1. monoclinic C2H4N2Se2 (space group P21/c): PET-OMAD-S+D3(BJ) (machine-learned potential) (remark: doubtful: it relaxed to a cell whose proportions differ from the given one's by over 8%) volume of the unit cell 238.4 Å³, number of formula units Z 2